formula & space group & functional & remark & result \\
\hline
triclinic Ba2HfBiO6 & No. 2 & DFT (PBEsol) & - & formation enthalpy -2.68 eV per atom \\
orthorhombic ordered CdTe0.25Se0.75 & No. 25 & r2SCAN meta-GGA & - & rate of change of band-gap energy with temperature at 300 K -0.37 meV/K; energy gap shift due to zero-point motion -56 meV; band gap renormalization at 300 K -143 meV; band gap shift ΔE_g at 300 K relative to 0 K -87 meV; average electronic dielectric constant 6.90 \\
Ti5FeNi4 & P4/mmm & r2SCAN meta-GGA & metallic, and in good metals electrons carry most of the heat & Pugh's ratio B/G 2.92; longitudinal speed of sound 5.76 km s⁻¹; transverse elastic wave velocity v_t 2.79 km s⁻¹; average elastic wave velocity v_m 3.14 km s⁻¹; Debye temperature θ_D 394 K; κ_L,min 1.1 W/mK \\
trigonal Li2Sn(BO3)2 & No. 147 & r2SCAN + spin-orbit coupling & - & VB spin splitting 0.00 meV; α (VB spin splitting) 0.00 eV Å; spin-orbit-induced spin splitting in the conduction band 0.00 meV; conduction-band spin-splitting coefficient α 0.00 eV Å \\
trigonal Zr2PdAu3Al2 & No. 156 & r2SCAN meta-GGA & - & product of resistivity and electron mean free path along the least favourable axis 36.8 ×10⁻¹⁶ Ω m² \\
tetragonal ZrZn12 & No. 139 & r2SCAN meta-GGA & - & shear modulus G 62.2 GPa; elastic modulus (E) 156 GPa; Poisson's ratio (μ) 0.26; ρ_calc 7.68 g/cc; bulk modulus 106 GPa; universal anisotropy 0.44 \\
rhombohedral BiNiSc2O6 & No. 146 & r2SCAN+U & - & E_hull 114 meV atom⁻¹; ρ_calc 6.18 g/cc; ΔH_f (incl. SOC) -2.419 eV per atom \\
trigonal Sn2Pb9Si & No. 156 & DFT (PBEsol) & - & ρ_calc 7.716 g/cc; average nearest-neighbor distance ⟨d_NN⟩ 2.881 Å; a 4.769 Å; c lattice constant 23.28 Å; mean Pb-site bond distance (CN = 4) 2.936 Å \\
tetragonal Zn3GaO4 & No. 121 & r2SCAN meta-GGA & - & unscreened intraband plasma energy 3.94 eV; minimum principal-axis bare plasma energy ħω_p,min 3.89 eV; lowest plasmon energy 2.11 eV; width of the transparency window above the plasmon 3.01 eV; localized surface plasmon resonance quality factor −ε_1/ε_2 at 633 nm 2.2; fraction of incident sunlight absorbed by an opaque specimen 41 % \\
tetragonal Sc3ZrPd2 & No. 123 & r2SCAN meta-GGA & - & formation enthalpy -0.59 eV per atom \\
rhombohedral Sr5Al & No. 155 & DFT (PBEsol) & without LO-TO splitting & ω_max(Γ) 131 cm⁻¹ \\
tetragonal Hf2Au3Cu & No. 99 & r2SCAN meta-GGA & - & formation enthalpy -0.48 eV per atom \\